r²SCAN+rVV10 run on P3121 GaAsO4(0001) on Fd-3m Si(111) finished: work of separation = 2.41 J/m², shortest distance across = 1.63 Å, interface dipole = 1.02 eV
r²SCAN+rVV10 run on YF3(010) (β-YF3 type) with an Ag(111) overlayer (remark: this method failed a lab check: a work of adhesion's change between two substrates) finished: work of separation = 0.38 J/m², work of adhesion (at most twice the metal's surface energy) = 0.38 J/m², contact angle = 134 degrees
r²SCAN+rVV10 run on TiO2(100) [P42/mnm] with a ScPO4(110) [I41/amd] overlayer, coincidence cell 2 finished: work of separation = 1.58 J/m², shortest distance across = 2.02 Å, interface dipole = 0.0645 eV
r²SCAN+rVV10 run on TiSi(210) (FeB type) with a Sb(0001) overlayer finished: work of separation = 0.96 J/m², work of adhesion (at most twice the metal's surface energy) = 0.60 J/m², contact angle = 0 degrees, spacing = 2.22 Å
r²SCAN+rVV10 run on ZrGeO4(001) [I41/a] with a LuPd(100) [Pm-3m] overlayer (remark: this method failed a lab check: work of separation) finished: work of separation = 3.68 J/m²
r²SCAN+rVV10 run on Fe(110) on Ca-ended CaSnO3(010) (orthorhombic perovskite structure) (remark: this method failed a lab check: a work of adhesion's change between two substrates) finished: work of separation = 1.42 J/m², work of adhesion (at most twice the metal's surface energy) = 1.42 J/m², contact angle = 120 degrees
r²SCAN+rVV10 run on Ca4P2O(110) [I4/mmm] with a CaZrO3(010) [Pnma] overlayer finished: work of separation = 1.36 J/m², shortest distance across = 2.14 Å, interface dipole = 1.17 eV
r²SCAN+rVV10 run on Ti4O5(100) [I4/m] with an Au(111) [Fm-3m] overlayer, coincidence cell 2 finished: work of separation = 2.34 J/m², shortest distance across = 2.57 Å, contact potential = 2.44 eV
r²SCAN+rVV10 run on P42/nmc HfO2(001) on I-42d MgSiAs2(001) finished: work of separation = 1.53 J/m², shortest distance across = 1.67 Å, interface dipole = -0.696 eV
r²SCAN+rVV10 run on SrZrO3(100) [Pm-3m] with an AgAlO2(10-10) [P63/mmc] overlayer, coincidence cell 2 finished: work of separation = 0.916 J/m², shortest distance across = 2.22 Å, interface dipole = 0.307 eV
r²SCAN+rVV10 run on Pm-3m TmAu(100) on Pm-3m FeNi3(100), fit 3 finished: work of separation = 3.96 J/m², shortest distance across = 2.74 Å, contact potential = -1.09 eV
r²SCAN+rVV10 run on BAs(111)B [F-43m] with a Zr(0001) [P63/mmc] overlayer, coincidence cell 2 (remark: this method failed a lab check: work of separation) finished: work of separation = 3.50 J/m²